Simulation summary

Q: What does r2SCAN+U give for YCrTiO5 (Pbam)?
A: The bulk elastic modulus is 176 GPa.

Task: estimate the TM result for La5Ga (Cmmm) (remark: doubtful: it includes the strain energy of another functional's geometry).
Answer: heat of formation -0.14 eV per atom

Task: estimate the DFT-r2SCAN result for CsK2FeH6 (I4/mmm).
Answer: hole effective mass m_h* in the (001) plane 43 mₑ

Task: estimate the r2SCAN+rVV10 result for RbSnH (P21/m).
Answer: ΔE_hull 0.0 meV per atom, cohesive energy per atom 2.49 eV per atom, ρ 3.82 g/cm³ and formation energy with SOC -0.278 eV per atom

Q: What does DFT-r2SCAN give for IrPtSn2 (Pmma)?
A: The bulk elastic modulus is 158 GPa.

Q: What does r2SCAN+rVV10 give for AgMg2GeSe4 (I-42m)?
A: The net magnetization is 0.09 Bohr magnetons per atom.

Task: estimate the DFT-r2SCAN result for Co14Pd2Si16C (P1) (spin polarization neglected).
Answer: atomic volume 11.8 Å³/atom

Q: What does DFT-HSE06 give for VP2O7 (P21)?
A: The magnitude of the largest V magnetic moment within atomic spheres is 0.81 μB.

Task: estimate the DFT-r2SCAN result for Yb2Au2Pb (P4/mbm).
Answer: elastic stiffness C11 98.1 GPa, elastic stiffness C12 56.5 GPa, elastic stiffness C13 51.9 GPa, elastic stiffness C33 83.1 GPa, elastic stiffness C44 34.1 GPa and elastic stiffness C66 27.9 GPa

Task: estimate the DFT-HSE06 result for HgMoCl5 (P-1).
Answer: magnitude of the largest Mo magnetic moment within atomic spheres 2.00 μB

Q: What does r2SCAN+U give for Ni2NbBO6 (Pnma) (temp. 600 K)?
A: The lattice contribution to the thermal conductivity along a within one grain of size 100 nm is 3.5 W m⁻¹ K⁻¹, the intragrain lattice thermal conductivity along b for a grain size of 100 nm is 3.3 W m⁻¹ K⁻¹ and the single-grain lattice thermal conductivity κ_l (c axis, 100 nm grain) is 3.8 W m⁻¹ K⁻¹.

Task: estimate the DFT-r2SCAN result for NaInSe2 (I-42d).
Answer: lowest zone-center optical phonon frequency (negative if imaginary) 53.01 cm-1, average electronic part of the relative permittivity 4.815 and n_avg (long-wavelength limit, mean over directions) 2.194